At the PET-OMat-S (machine-learned potential) level, HgMoNiIr (I4/mmm) shows a bulk modulus K of 185 GPa.